| Formula | Functional | Remark | n(1550 nm) |
|---|---|---|---|
| amorphous Ge23Si5Te62Se10 | r2SCAN with HSE06's shift | a learned potential made the glass | 3.869 |